First-principles data

| formula | space group | theory | effective density of valence states at 300 K [per cm³] | distance to the next valence band of its spin [eV] | distance to the valence top of the other spin [eV] |
|---|---|---|---|---|---|
| CuAuF6 | R-3 | r2SCAN | 5.7e+19 | 0.09 | 1.21 |
| Pu3ScRb4S8 | No. 166 | r2SCAN+rVV10 | 1.2e+21 | 0.00 | 1.80 |
| Ni2Ra2FrF9 | No. 160 | r2SCAN+U | 3.7e+20 | 0.00 | 0.18 |
| CuC4N10H10Cl2 | No. 2 | r2SCAN+rVV10 | 2.2e+20 | 0.16 | 0.06 |